Simulation summary

Task: estimate the r2SCAN+rVV10 result for chalcopyrite CdSnP2 (I-42d) (at 300 K).
Answer: frequency at 50% cumulative lattice thermal conductivity 37 cm-1 and frequency at 90% cumulative lattice thermal conductivity 90 cm-1

Q: What does r2SCAN+U+rVV10 give for titanium(III) chloride (C2/c) (300 K)?
A: The frequency at 50% cumulative lattice thermal conductivity is 53 cm-1 and the frequency at 90% cumulative lattice thermal conductivity is 134 cm-1.

Q: What does r2SCAN+U give for CaMnP4O12 (C2/c) (300 K)?
A: The frequency at 50% cumulative lattice thermal conductivity is 84 cm-1.

Task: estimate the DFT (r2SCAN) result for caesium metavanadate (Pbcm) (300 K).
Answer: frequency at 90% cumulative lattice thermal conductivity 789 cm-1

Q: What does r2SCAN+rVV10 give for 2H-MoS2 (P63/mmc) (at 600 K)?
A: The frequency at 50% cumulative lattice thermal conductivity is 112 cm-1 and the frequency at 90% cumulative lattice thermal conductivity is 172 cm-1.

Task: estimate the r2SCAN+U result for Sr4Mn3O10 (Cmce) (600 K).
Answer: frequency at 50% cumulative lattice thermal conductivity 86 cm-1 and frequency at 90% cumulative lattice thermal conductivity 539 cm-1

Task: estimate the DFT (r2SCAN) result for scandium orthotantalate (P21/c) (300 K).
Answer: frequency at 50% cumulative lattice thermal conductivity 84 cm-1 and frequency at 90% cumulative lattice thermal conductivity 229 cm-1

Task: estimate the DFT (r2SCAN) result for Rb2Zn3O4 (C2/c) (300 K).
Answer: frequency at 50% cumulative lattice thermal conductivity 45 cm-1 and frequency at 90% cumulative lattice thermal conductivity 173 cm-1

Task: estimate the r2SCAN+U result for CeH2CP2O6 (C2/m) (300 K).
Answer: frequency at 50% cumulative lattice thermal conductivity 54 cm-1 and frequency at 90% cumulative lattice thermal conductivity 141 cm-1

Task: estimate the r2SCAN+rVV10 result for ordered Ba0.25Sr0.25Ca0.5Te (P2/m) (300 K).
Answer: frequency at 50% cumulative lattice thermal conductivity 44 cm-1 and frequency at 90% cumulative lattice thermal conductivity 89 cm-1

Task: estimate the DFT (r2SCAN) result for MAX-phase Ti2GaC (600 K).
Answer: frequency at 50% cumulative lattice thermal conductivity 81 cm-1 and frequency at 90% cumulative lattice thermal conductivity 247 cm-1

Task: estimate the DFT (r2SCAN) result for ilmenite-type cadmium metagermanate (300 K).
Answer: frequency at 50% cumulative lattice thermal conductivity 59 cm-1 and frequency at 90% cumulative lattice thermal conductivity 183 cm-1

Q: What does r2SCAN+rVV10 give for tetradymite-type Bi2Te2Se (R-3m) (at 300 K)?
A: The frequency at 50% cumulative lattice thermal conductivity is 26 cm-1 and the frequency at 90% cumulative lattice thermal conductivity is 98 cm-1.

Q: What does r2SCAN+U give for MgNiW2O8 (P1) (300 K)?
A: The frequency at 50% cumulative lattice thermal conductivity is 58 cm-1 and the frequency at 90% cumulative lattice thermal conductivity is 167 cm-1.

Task: estimate the DFT (r2SCAN) result for SrCaGaGeN (P21/m) (300 K).
Answer: frequency at 50% cumulative lattice thermal conductivity 55 cm-1 and frequency at 90% cumulative lattice thermal conductivity 110 cm-1

Q: What does r2SCAN+U give for CuMnTeO6 (P42nm) (300 K)?
A: The frequency at 50% cumulative lattice thermal conductivity is 96 cm-1 and the frequency at 90% cumulative lattice thermal conductivity is 224 cm-1.

Q: What does DFT (r2SCAN) give for Al2Si2O7 (C2/c) (600 K)?
A: The frequency at 50% cumulative lattice thermal conductivity is 86 cm-1 and the frequency at 90% cumulative lattice thermal conductivity is 331 cm-1.

Q: What does DFT (r2SCAN) give for Nd3NiAlS7 (P63) (300 K)?
A: The frequency at 50% cumulative lattice thermal conductivity is 37 cm-1 and the frequency at 90% cumulative lattice thermal conductivity is 85 cm-1.

Task: estimate the r2SCAN+U result for PdVF6 (P-1) (300 K).
Answer: frequency at 50% cumulative lattice thermal conductivity 47 cm-1 and frequency at 90% cumulative lattice thermal conductivity 123 cm-1

Q: What does DFT (r2SCAN) give for InGa3N4 (P-43m) (at 300 K)?
A: The frequency at 50% cumulative lattice thermal conductivity is 97 cm-1 and the frequency at 90% cumulative lattice thermal conductivity is 199 cm-1.

Q: What does r2SCAN+rVV10 give for GaAl4Sb5 (Imm2) (at 600 K)?
A: The frequency at 50% cumulative lattice thermal conductivity is 38 cm-1 and the frequency at 90% cumulative lattice thermal conductivity is 90 cm-1.

Q: What does DFT (r2SCAN) give for Cu4CoGe2S7 (C2) (at 300 K)?
A: The frequency at 50% cumulative lattice thermal conductivity is 38 cm-1 and the frequency at 90% cumulative lattice thermal conductivity is 63 cm-1.

Q: What does DFT (r2SCAN) give for LuBiO4 (C2/c) (600 K)?
A: The frequency at 50% cumulative lattice thermal conductivity is 61 cm-1 and the frequency at 90% cumulative lattice thermal conductivity is 324 cm-1.

Q: What does DFT (r2SCAN) give for V2B3 (Cmcm) (300 K)?
A: The frequency at 50% cumulative lattice thermal conductivity is 141 cm-1 and the frequency at 90% cumulative lattice thermal conductivity is 232 cm-1.